DFT results

Q: What does LDA give for CrRh2 in Immm (on the lattice of MoRh2)?
A: The magnetization M is 0.00 μ_B/atom.

Task: estimate the HSE result for the (001) surface of LiUN2 in I41/amd (11.0 Å film).
Answer: magnetization M 0.25 μ_B/atom

Task: estimate the r²SCAN result for S5 Te1 V1 W2 in P3m1, no. 156 (on the lattice of W2ZrS5Te).
Answer: magnetization M 0.12 μ_B/atom

Q: What does r²SCAN give for Co2 P2 Zr1 in I4/mmm, no. 139?
A: The magnetization M is 0.00 μ_B/atom.